Calculated properties

## Ca₄PuSe₅ [I4/mmm]
r2SCAN+rVV10 results
Pu 6d electron count per atom (filled states): 2.1
Pu 5f electron count per atom (filled states): 5.7
Pu 5f-band center vs. E_F (occupied states): -0.70 eV
Se 4p electron count per atom (filled states): 5.2
Se 4p-band center vs. E_F (occupied states): -4.04 eV

## Au3VTe4 [P-43m]
r2SCAN+rVV10 results
Te 5p electron count per atom (filled states): 4.4
occupied Te 5p band centre relative to the VBM: -3.41 eV